Calculations on the 4H-SiC(000-1)–Re interface with r²SCAN yield an interface energy per unit area of 1.88 J m-2.
With r²SCAN, we obtain for the β-Ga2O3(100)–Au interface an interface energy per unit area of 1.43 J m-2.